{"compound": "orthorhombic Gd₃NTe₃", "space_group": "Cmce, no. 64", "method": "r²SCAN+rVV10", "cell volume (Z = 8) [Å³]": 1539, "volume per atom [Å³]": 27.49}
{"compound": "tetragonal Rb₄Mg₃Br₁₀", "space_group": "I4/mmm, no. 139", "method": "r²SCAN+rVV10", "cell volume V (34 atoms) [Å³]": 1059}
{"compound": "C11H19NO", "space_group": "P21", "method": "r²SCAN+rVV10", "cell volume V (Z = 2) [Å³]": 487.7, "volume per atom [Å³]": 7.620}
{"compound": "monoclinic CoPt₂Ni₆", "space_group": "C2/m, no. 12", "method": "PBEsol", "volume of the unit cell [Å³]": 207.7, "number of formula units Z": 2}
{"compound": "zinc-blende gallium(III) antimonide", "space_group": "F4̄3m, no. 216", "method": "PBE", "volume of the unit cell (8 atoms) [Å³]": 240.0, "volume per atom [Å³]": 30.00}
{"compound": "triclinic SrS₄O₁₃", "space_group": "P1, no. 1", "method": "r²SCAN+rVV10", "unit cell volume [Å³]": 256.1, "number of atoms in the cell": 18}
{"compound": "wurtzite aluminium nitride", "method": "r²SCAN+D3(BJ)", "volume of the unit cell [Å³]": 41.22, "number of atoms in the cell": 4}
{"compound": "monoclinic C₄H₁₀Cl₂N₆O₄Zn", "space_group": "P2₁/c, no. 14", "method": "r²SCAN+rVV10", "cell volume V (Z = 2) [Å³]": 536.2}